DFT-r2SCAN gives Li2TiIr2ZnGa2 (P-4m2, No. 115) an energy above hull (E_hull) of 4 meV atom⁻¹, a cohesive energy of 4.26 eV atom⁻¹, a density of states at the Fermi level of 0.51 per eV per atom, a Sommerfeld parameter γ from the bare DOS at E_F of 9.52 mJ/(mol K²), a crystal density of 9.81 g/cm^3 and an E_form (SOC) of -0.598 eV atom⁻¹.
r2SCAN+rVV10 predicts that Cu3AlTe4 (I-42m, No. 121) has an energy above hull (E_hull) of 12 meV atom⁻¹, a cohesive energy of 3.49 eV atom⁻¹, a density of states at the Fermi level of 0.63 per eV per atom, a Sommerfeld parameter γ from the bare DOS at E_F of 11.84 mJ/(mol K²), a crystal density of 5.86 g/cm^3 and an E_form (SOC) of -0.218 eV atom⁻¹.
DFT-r2SCAN predicts that ScAl2 (P6_3/mmc, No. 194) has an energy above hull (E_hull) of 6 meV atom⁻¹, a cohesive energy of 4.26 eV atom⁻¹, a density of states at the Fermi level of 0.56 per eV per atom, a Sommerfeld parameter γ from the bare DOS at E_F of 3.96 mJ/(mol K²) and a crystal density of 3.05 g/cm^3. As measured, ScAl2 (Fd-3m) has a density of 3.017 g/cm³ (X-ray density).
DFT-r2SCAN predicts that Ag6InSb (P4/mmm, No. 123) has an energy above hull (E_hull) of 64 meV atom⁻¹, a cohesive energy of 2.77 eV atom⁻¹, a density of states at the Fermi level of 0.25 per eV per atom, a Sommerfeld parameter γ from the bare DOS at E_F of 4.80 mJ/(mol K²), a crystal density of 9.73 g/cm^3 and an E_form (SOC) of 0.003 eV atom⁻¹.
DFT-r2SCAN gives Ba3Y(BO3)3 (R-3) a Cv (T = 50 K) of 66 J/(mol K), a Cv (T = 100 K) of 149 J/(mol K), a Cv (T = 200 K) of 230 J/(mol K), a Cv (T = 298 K) of 277 J/(mol K), a Cv (T = 600 K) of 349 J/(mol K) and a Cv (T = 1000 K) of 378 J/(mol K).
DFT-r2SCAN gives Gd2Ni12As7 (P-6, No. 174) an energy above hull (E_hull) of 0.0 meV atom⁻¹, a cohesive energy of 4.54 eV atom⁻¹, a density of states at the Fermi level of 0.51 per eV per atom, a Sommerfeld parameter γ from the bare DOS at E_F of 25.2 mJ/(mol K²) and a crystal density of 8.94 g/cm^3.
DFT-r2SCAN predicts that YRh3Sn2 (P6mm) has an energy above hull (E_hull) of 3 meV atom⁻¹, a cohesive energy of 5.21 eV atom⁻¹, a density of states at the Fermi level of 0.24 per eV per atom, a Sommerfeld parameter γ from the bare DOS at E_F of 3.36 mJ/(mol K²), a crystal density of 8.95 g/cm^3 and an E_form (SOC) of -0.716 eV atom⁻¹.
DFT-r2SCAN gives Bi-doped CuSn (Bi on 2/10 Sn sites) a ΔV/V on formation from the elements of -6.04 %, an enthalpy of formation from the elements of -0.0037 eV/atom and an energy relative to the lowest-energy decomposition products of 0.0377 eV/atom.
DFT-r2SCAN gives MgRhF6 (R-3, No. 148) a Cv (T = 50 K) of 25.6 J/(mol K), a Cv (T = 100 K) of 72.0 J/(mol K), a Cv (T = 200 K) of 133.6 J/(mol K), a Cv (T = 298 K) of 161.6 J/(mol K), a Cv (T = 600 K) of 188.8 J/(mol K) and a Cv (T = 1000 K) of 195.2 J/(mol K).
r2SCAN+rVV10 predicts that BaMnP (P4/nmm) has an energy above hull (E_hull) of 41 meV atom⁻¹, a cohesive energy of 4.00 eV atom⁻¹, a density of states at the Fermi level of 0.32 per eV per atom, a Sommerfeld parameter γ from the bare DOS at E_F of 2.28 mJ/(mol K²) and a crystal density of 4.51 g/cm^3.
DFT-PBEsol predicts that NaBaP (P-62m, No. 189) has a lowest zone-center optical phonon frequency (negative if imaginary) of 66.71 cm-1, an α_V/3 (300 K) of 18.29 ppm/K, a Grüneisen parameter at 300 K of 1.376, a constant-pressure heat capacity (Cp) at 300 K of 73.38 J/(mol K) and a S_298.15 of 113.49 J/(mol K).
r2SCAN, quasi-harmonic to first order, at constant pressure, with the electrons' part, if any predicts that MgBeSi2As4 (I-4, No. 82) has a C_p(300 K) from r2SCAN of 172.8 J/(mol K).
PBEsol+DMFT gives Hf4Ni4BiSb3 (Fmm2, No. 42) an electronic specific heat coefficient C_el/T of 16.87 mJ/(mol K²).
DFT-r2SCAN predicts that Rb3Ca4F12 (Im-3, No. 204) has an energy above hull (E_hull) of 76 meV atom⁻¹, a cohesive energy of 4.66 eV atom⁻¹, a density of states at the Fermi level of 0.78 per eV per atom, a Sommerfeld parameter γ from the bare DOS at E_F of 34.8 mJ/(mol K²) and a crystal density of 3.02 g/cm^3.
DFT-r2SCAN gives ZrNi15Si4 (P4/mmm, No. 123) an energy above hull (E_hull) of 30 meV atom⁻¹, a cohesive energy of 5.12 eV atom⁻¹, a density of states at the Fermi level of 0.46 per eV per atom, a Sommerfeld parameter γ from the bare DOS at E_F of 21.8 mJ/(mol K²) and a crystal density of 8.27 g/cm^3.
r2SCAN+rVV10 gives C6H6CuN5 (Pmmn, No. 59) a vib. entropy (50 K) of 47 J/(mol K), a vib. entropy (100 K) of 119 J/(mol K), a vib. entropy (200 K) of 234 J/(mol K), a vib. entropy (298 K) of 319 J/(mol K), a vib. entropy (600 K) of 508 J/(mol K) and a vib. entropy (1000 K) of 679 J/(mol K).
DFT-r2SCAN predicts that La3Ru2Ge4 (C2/m, No. 12) has an energy above hull (E_hull) of 43 meV atom⁻¹, a cohesive energy of 5.22 eV atom⁻¹, a density of states at the Fermi level of 0.54 per eV per atom, a Sommerfeld parameter γ from the bare DOS at E_F of 11.43 mJ/(mol K²) and a crystal density of 7.49 g/cm^3.
PET-OMAD-S (machine-learned potential) predicts that SrCaO2 (R-3m, No. 166) has a S_298.15 of 97.60 J/(mol K).
PBEsol+DMFT gives Ba2RuZnO6 (Fm-3m, No. 225) (uniaxial strain ∥ [111]: -1%) (remark: not the ground state) an electronic specific heat coefficient C_el/T of 49.82 mJ/(mol K²).
DFT-r2SCAN gives Ba2SrIr3O12 (Cm, No. 8) an energy above hull (E_hull) of 34 meV atom⁻¹, a cohesive energy of 5.02 eV atom⁻¹, a density of states at the Fermi level of 0.35 per eV per atom, a Sommerfeld parameter γ from the bare DOS at E_F of 14.8 mJ/(mol K²), a crystal density of 7.54 g/cm^3 and an E_form (SOC) of -1.638 eV atom⁻¹.
harmonic phonons (r2SCAN+U, with PBEsol+U's Born charges) predicts that Sr2HoMoO6 (P2_1/c, No. 14) has a vibrational contribution to the entropy at T = 298 K from r2SCAN with a Hubbard U correction of 240 J/(mol K), a r2SCAN+U harmonic constant-volume heat capacity at 298 K of 205 J/(mol K), a minimum phonon frequency over cell-doubling q-points calculated with r2SCAN+U (negative values indicate imaginary modes) of 58 cm-1, a ratio of upper to lower edge of the lowest phonon band gap (r2SCAN+U, 1 if no gap) of 1.12, a highest Γ-point phonon frequency without LO-TO splitting (r2SCAN+U) of 787 cm-1 and a lowest phonon frequency ω_min in r2SCAN+U (negative if imaginary, otherwise set to 0) of 0 cm-1.
DFT-r2SCAN gives YAgGa (Imm2) an energy above hull (E_hull) of 0.0 meV atom⁻¹, a cohesive energy of 3.85 eV atom⁻¹, a density of states at the Fermi level of 0.37 per eV per atom, a Sommerfeld parameter γ from the bare DOS at E_F of 2.61 mJ/(mol K²) and a crystal density of 7.06 g/cm^3.
DFT-r2SCAN gives Y3Pt4Ge2 (C2/m, No. 12) an energy above hull (E_hull) of 31 meV atom⁻¹, a cohesive energy of 5.96 eV atom⁻¹, a density of states at the Fermi level of 0.43 per eV per atom, a Sommerfeld parameter γ from the bare DOS at E_F of 9.09 mJ/(mol K²), a crystal density of 11.11 g/cm^3 and an E_form (SOC) of -1.178 eV atom⁻¹.
DFT-r2SCAN predicts that WMnRh6 (P4/mmm, No. 123) has an energy above hull (E_hull) of 0.0 meV atom⁻¹, a cohesive energy of 5.76 eV atom⁻¹, a density of states at the Fermi level of 0.67 per eV per atom, a Sommerfeld parameter γ from the bare DOS at E_F of 12.64 mJ/(mol K²), a crystal density of 12.76 g/cm^3 and an E_form (SOC) of -0.275 eV atom⁻¹.
DFT-r2SCAN gives Zr2Cr3Mn (C2/m, No. 12) an energy above hull (E_hull) of 76 meV atom⁻¹, a cohesive energy of 4.15 eV atom⁻¹, a density of states at the Fermi level of 0.68 per eV per atom, a Sommerfeld parameter γ from the bare DOS at E_F of 9.60 mJ/(mol K²) and a crystal density of 6.55 g/cm^3.
DFT-r2SCAN predicts that SrLa3Ru (Pm-3m, No. 221) has an energy above hull (E_hull) of 65 meV atom⁻¹, a cohesive energy of 4.13 eV atom⁻¹, a density of states at the Fermi level of 0.80 per eV per atom, a Sommerfeld parameter γ from the bare DOS at E_F of 9.40 mJ/(mol K²) and a crystal density of 5.38 g/cm^3.
DFT-r2SCAN gives CaRu2Ga3 (P6/mmm, No. 191) an energy above hull (E_hull) of 50 meV atom⁻¹, a cohesive energy of 4.26 eV atom⁻¹, a density of states at the Fermi level of 0.45 per eV per atom, a Sommerfeld parameter γ from the bare DOS at E_F of 6.30 mJ/(mol K²) and a crystal density of 7.20 g/cm^3.
PBEsol+DMFT gives CsCl-type TiIr (under 12 GPa pressure) an electronic specific heat coefficient C_el/T of 9.008 mJ/(mol K²).
PBEsol+DMFT predicts that FeCoAl2 (I4/mmm, No. 139) has an electronic specific heat coefficient C_el/T of 10.008 mJ/(mol K²).
DFT-r2SCAN gives Ti10AuSn6 (P-31m, No. 162) an energy above hull (E_hull) of 8 meV atom⁻¹, a cohesive energy of 4.50 eV atom⁻¹, a density of states at the Fermi level of 0.55 per eV per atom, a Sommerfeld parameter γ from the bare DOS at E_F of 22.1 mJ/(mol K²), a crystal density of 7.14 g/cm^3 and an E_form (SOC) of -0.398 eV atom⁻¹.
PET-MAD, by thermodynamic integration predicts that WC-type ZrS has a uMLIP-predicted melting point of 2334 K, a ΔH_fus (uMLIP) of 95.2 kJ/mol and a volume change on fusion calculated with a universal interatomic potential of 15.9 %. In experiments on ZrS (phase not stated), the melting point is 2100 °C.
PET-OMAD-S (machine-learned potential) predicts that rock salt BaTe has an α_V/3 (300 K) of 17.65 ppm/K, a Grüneisen parameter at 300 K of 1.638, a constant-pressure heat capacity (Cp) at 300 K of 50.54 J/(mol K) and a S_298.15 of 101.92 J/(mol K). Experiment gives it a standard entropy of 99.6 J/(mol K) (298 K).